Simulation summary

formula, space group, case, method, remark, computed bandgap energy [eV], measured
LiYS2, R-3m, -, B3LYP, -, 3.25, -
rhombohedral germanium monotelluride, -, "(0001) plane strained biaxially by +2%, remaining dimensions unchanged", PBE0@PBE, -, 1.42, "unstrained GeTe (R3m): optical gap 0.8 eV (crystalline, approximate absorption edge, probably Burstein-shifted above the true gap)"
GaSBr, "Pmmn, orthorhombic", -, GW (G0W0@PBE), -, 2.42, -
GaBP2, P-4m2, -, MS2, -, 0.74, -
LiAg, Pm-3m, on the lattice of ScAg, WC, -, 0.00, -
Sb2O3(TeO3), P21, -, r2SCAN meta-GGA, -, 3.45, -
Pb₂(CN₂)S, "R3̄m, rhombohedral", -, HSE06 hybrid DFT, -, 1.54, -
YAuO₂, "P6₃/mmc, hexagonal", -, HSE06 hybrid DFT, -, 3.29, -
CsScTe2, P63/mmc, -, r2SCAN+rVV10, -, 1.12, -
HgBrCl, "Pmmn, orthorhombic", -, HSE06+D3, -, 2.54, -
antiperovskite La₃InN, -, -, r2SCAN meta-GGA, -, 0.00, -
Ag₂ZnCl₄, "Pmn2₁, orthorhombic", -, TASK, -, 3.90, -
HoTiO₃, "Pnma, orthorhombic", -, r2SCAN meta-GGA, 4f levels left out, 0.15, -
CaHgBr4, C2/m, -, r2SCAN+rVV10, -, 2.18, -
PbAu2O2, C2/c, -, HSE06 hybrid DFT, -, 1.44, -
La2(CN2)F4, R-3m, -, HSE06 hybrid DFT, -, 4.93, -
γ-In2S3, P-3m1, -, HSE06 hybrid DFT, -, 1.34, "In2S3 (γ, P-3m1): optical gap 1.44 eV (300 K, Sb-doped, absorption)"
LiAg₃, "Pm3̄m, cubic", -, DFT (PBEsol), -, 0.00, -
CaAlSiN₃ (CASN), "Cc, monoclinic", -, r2SCAN meta-GGA, -, 3.88, "CaAlSiN3 (Cmc21): optical gap 5.3 eV (powder, absorption edge, approximate, diffuse reflection)"
MgGa₃, "Pm3̄m, cubic", -, DFT (PBE), -, 0.00, -
Be2C, Fm-3m, +0.8% uniaxial strain along [111], GW (G0W0@PBE), -, 1.93, -
LiCaVO₄, "Cmcm, orthorhombic", -, HSE06 hybrid DFT, -, 5.24, -
TaBS, "Cmcm, orthorhombic", -, r2SCAN+rVV10, -, 0.00, -
Ti₂Mo₃Ge₃, "Fmm2, orthorhombic", -, r2SCAN+rVV10, -, 0.00, -